Computed values

When YMg2Rh4Sn (space group R-3m) is calculated with DFT-r2SCAN, the d<sub>NN</sub>(Rh–Sn) is 2.66 Å, the d<sub>NN</sub>(Mg–Rh) is 2.68 Å and the d<sub>NN</sub>(Y–Rh) is 2.81 Å.